Simulation summary

| Formula | Space group | Theory | Result |
|---|---|---|---|
| antiperovskite Sc3TlC | - | DFT (r2SCAN) | unit-cell volume (Z = 1) 93.35 Å³ |
| TiVMo4 | P4/mmm | DFT (r2SCAN) | unit cell volume (Z = 1) 91.20 Å³; volume per atom 15.20 Å³ |
| K2CoGe2O6 | C2221 | PBE+U | unit cell volume (Z = 4) 715.9 Å³ |
| CsRbO2 | C222_1 | DFT (r2SCAN) | cell volume V 387.4 Å³; number of formula units Z 4; volume per atom 24.21 Å³ |